According to r2SCAN meta-GGA, Y2Ni3Ga4Al [P-4m2] has an energy above hull (E$_{hull}$) of 84 meV per atom, a cohesive energy (E$_{coh}$) of 4.33 eV atom⁻¹, an electronic DOS g(E$_{F}$) of 0.53 per eV per atom, a band value of the electronic specific heat coefficient of 12.6 mJ/(mol K²) and a theoretical density of 6.61 g/cm^3.
At the PBEsol+DMFT level, MgNi$_{2}$Ga [P4/mmm] shows a Sommerfeld constant of 8.300 mJ/(mol K²).
According to r2SCAN meta-GGA, La$_{2}$ZnTi$_{2}$O$_{8}$ [P-4m2] has a C$_{V}$ at 50 K of 39 J/(mol K), a C$_{V}$ at 100 K of 112 J/(mol K), a C$_{V}$ at 200 K of 209 J/(mol K), a C$_{V}$ at 298 K of 256 J/(mol K), a C$_{V}$ at 600 K of 303 J/(mol K) and a C$_{V}$ at 1000 K of 316 J/(mol K).
According to r2SCAN meta-GGA, KNdPdO$_{3}$ [C2/m] has a C$_{V}$ at 50 K of 28.2 J/(mol K), a C$_{V}$ at 100 K of 67.8 J/(mol K), a C$_{V}$ at 200 K of 109.2 J/(mol K), a C$_{V}$ at 298 K of 127.2 J/(mol K), a C$_{V}$ at 600 K of 142.8 J/(mol K) and a C$_{V}$ at 1000 K of 147.0 J/(mol K).
At the r2SCAN+U+rVV10 level, MnTeF2 [R-3m] shows an energy above hull (E$_{hull}$) of 252 meV per atom, an electronic DOS g(E$_{F}$) of 0.30 per eV per atom, a band value of the electronic specific heat coefficient of 2.84 mJ/(mol K²), a theoretical density of 4.46 g/cm^3 and a formation energy per atom including spin-orbit coupling of -1.963 eV atom⁻¹.
At the r2SCAN meta-GGA level, Zr$_{3}$Ir$_{2}$Zn$_{3}$ [P-62m] shows an energy above hull (E$_{hull}$) of 113 meV per atom, a cohesive energy (E$_{coh}$) of 5.05 eV atom⁻¹, an electronic DOS g(E$_{F}$) of 0.58 per eV per atom, a band value of the electronic specific heat coefficient of 10.96 mJ/(mol K²), a theoretical density of 9.75 g/cm^3 and a formation energy per atom including spin-orbit coupling of -0.581 eV atom⁻¹.
According to r2SCAN meta-GGA, BaC$_{8}$ [P6/mmm] has an energy above hull (E$_{hull}$) of 8 meV per atom, a cohesive energy (E$_{coh}$) of 7.10 eV atom⁻¹, an electronic DOS g(E$_{F}$) of 0.21 per eV per atom, a band value of the electronic specific heat coefficient of 4.50 mJ/(mol K²) and a theoretical density of 3.44 g/cm^3.
At the r2SCAN meta-GGA level, CaAsN [P21/m] shows an energy above hull (E$_{hull}$) of 68 meV per atom, a cohesive energy (E$_{coh}$) of 4.04 eV atom⁻¹, an electronic DOS g(E$_{F}$) of 0.02 per eV per atom, a band value of the electronic specific heat coefficient of 0.15 mJ/(mol K²) and a theoretical density of 3.89 g/cm^3.
At the PBEsol+DMFT at 600 K with a fixed double counting level, V3Mn2Fe [P-3m1] (double counting: fixed, bands: pbesol, kelvin: 600) shows a smaller of the magnetic-ion shares of the valence and conduction band edge states in DMFT, taken as 0 when no gap exists or a wide band sets it of 0.00 % and an electronic heat capacity coefficient by DMFT of 42 mJ/(mol K²).
At the r2SCAN meta-GGA level, NaBaAlS$_{3}$ [Pnma] shows a phonon contribution to the entropy (T = 50 K) of 23.4 J/(mol K), a phonon contribution to the entropy (T = 100 K) of 67.8 J/(mol K), a phonon contribution to the entropy (T = 200 K) of 141.0 J/(mol K), a phonon contribution to the entropy (T = 298 K) of 192.6 J/(mol K), a phonon contribution to the entropy (T = 600 K) of 291.0 J/(mol K) and a phonon contribution to the entropy (T = 1000 K) of 366.6 J/(mol K).
At the r2SCAN+rVV10 level, Pu$_{2}$TeCl$_{2}$ [R-3m] shows an energy above hull (E$_{hull}$) of 98 meV per atom, a cohesive energy (E$_{coh}$) of 4.39 eV atom⁻¹, an electronic DOS g(E$_{F}$) of 0.55 per eV per atom, a band value of the electronic specific heat coefficient of 6.50 mJ/(mol K²), a theoretical density of 7.63 g/cm^3 and a formation energy per atom including spin-orbit coupling of -1.772 eV atom⁻¹.
At the r2SCAN+rVV10 level, CsCePdS3 [P21/m] shows an energy above hull (E$_{hull}$) of 89 meV per atom, a cohesive energy (E$_{coh}$) of 4.64 eV atom⁻¹, an electronic DOS g(E$_{F}$) of 0.23 per eV per atom, a band value of the electronic specific heat coefficient of 3.24 mJ/(mol K²) and a theoretical density of 4.66 g/cm^3.
According to r2SCAN meta-GGA, LaYO2 [R-3m] has an energy above hull (E$_{hull}$) of 120 meV per atom, a cohesive energy (E$_{coh}$) of 6.50 eV atom⁻¹, an electronic DOS g(E$_{F}$) of 0.15 per eV per atom, a band value of the electronic specific heat coefficient of 1.44 mJ/(mol K²) and a theoretical density of 5.15 g/cm^3.
According to r2SCAN meta-GGA, MoFe$_{4}$Pt [F-43m] has an energy above hull (E$_{hull}$) of 119 meV per atom, a cohesive energy (E$_{coh}$) of 5.03 eV atom⁻¹, an electronic DOS g(E$_{F}$) of 0.58 per eV per atom, a band value of the electronic specific heat coefficient of 8.28 mJ/(mol K²), a theoretical density of 11.15 g/cm^3 and a formation energy per atom including spin-orbit coupling of -0.028 eV atom⁻¹.
According to r2SCAN meta-GGA, Sc$_{4}$Zr$_{2}$Ga$_{3}$N$_{3}$ [C2/c] has an energy above hull (E$_{hull}$) of 120 meV per atom, a cohesive energy (E$_{coh}$) of 5.52 eV atom⁻¹, an electronic DOS g(E$_{F}$) of 0.37 per eV per atom, a band value of the electronic specific heat coefficient of 10.6 mJ/(mol K²) and a theoretical density of 5.35 g/cm^3.
At the r2SCAN meta-GGA level, Ca$_{4}$La$_{2}$As$_{3}$O$_{2}$ [I4/mmm] shows an energy above hull (E$_{hull}$) of 28 meV per atom, a cohesive energy (E$_{coh}$) of 4.91 eV atom⁻¹, an electronic DOS g(E$_{F}$) of 0.29 per eV per atom, a band value of the electronic specific heat coefficient of 7.5 mJ/(mol K²) and a theoretical density of 4.54 g/cm^3.